DFT (r2SCAN) gives orthorhombic CsAgI₂ (Cmc2₁) a conventional cell volume of 676.0 Å³ and a number of atoms in the cell of 16.
DFT (PBEsol) predicts that orthorhombic AgAu₂Sn (Pmm2) has a conventional cell volume of 147.6 Å³, a number of formula units Z of 2 and a volume per atom of 18.45 Å³.
r2SCAN+rVV10 gives rhombohedral BaBi₂Te₄ (R-3m) a conventional cell volume (hexagonal axes, Z = 3) of 779.8 Å³.
hybrid DFT (HSE06) predicts that cubic ZrV₃Ru₄ (Im-3m) has a conventional cell volume of 232.6 Å³ and a number of formula units Z of 2.
DFT (r2SCAN) gives GeSi5 (P21/m) a conventional cell volume (Z = 2) of 245.9 Å³.
DFT (r2SCAN) gives monoclinic K₃YF₆ a conventional cell volume of 369.6 Å³ and a number of atoms in the cell of 20.
MACE-MPA-0 (machine-learned potential) predicts that monoclinic YCuSe₂ (C2/m) has a conventional cell volume of 379.0 Å³ and a number of atoms in the cell of 16.
hybrid DFT (HSE06) predicts that monoclinic Ba₂V₂O₇ (C2/m) has a conventional cell volume (22 atoms) of 406.9 Å³.